DFT results

compound & symmetry & functional & ΔE vs. P4/mmm order [meV/atom] \\
\hline
Pb4SSeTe2 & P4mm & RPA@r²SCAN & -25.18 \\